Computed values

orthorhombic F<sub>2</sub>NP (Cmc2<sub>1</sub>, no. 36), free holes; HSE06 + SOC; 900 K Seebeck coefficient when doped to 1e+18 carriers per cubic centimeter 880 uV/K; 900 K Seebeck coefficient when doped to 1e+19 carriers per cubic centimeter 682 uV/K; 900 K Seebeck coefficient when doped to 1e+20 carriers per cubic centimeter 483 uV/K; 900 K Seebeck coefficient when doped to 1e+21 carriers per cubic centimeter 284 uV/K